DFT results

r2SCAN+rVV10 gives monoclinic CrNiTe2 [P21/c, No. 14] a Vzz at the Ni nucleus of -2.55 ×10²¹ V/m², an EFG asymmetry parameter η at the Ni site of 0.99, a magnitude of CQ(Ni) of 9.98 MHz, a highest Ni NQR frequency of 5.75 MHz, a Vzz at the Cr nucleus of 1.25 ×10²¹ V/m² and an EFG asymmetry parameter η at the Cr site of 0.50.

HSE06 predicts that monoclinic C18H5 [P2/m, No. 10] has a calculated smallest direct gap of 0.92 eV.